NbVF6 (P-1) by r²SCAN -> conventional cell volume 115.6 Å³, number of atoms in the cell 8
ClDyS (P21/c, #14) by r2SCAN+rVV10 -> conventional cell volume 289.2 Å³, number of atoms in the cell 12, volume per atom 24.10 Å³
CoGeMn2 (P4/mmm, #123) by optPBE-vdW -> conventional cell volume (Z = 1) 48.63 Å³
Cr2O8ScY (I-4m2, #119) by PBEsol -> conventional cell volume 293.3 Å³, number of formula units Z 2